First-principles data

When TiMoN2 [P-6m2] is calculated with PET-MAD-S 1.6 (machine-learned potential), the formation energy is -1.15 eV/atom.

When CsScBr3 [No. 194] is calculated with r2SCAN, the formation energy is -1.94 eV/atom.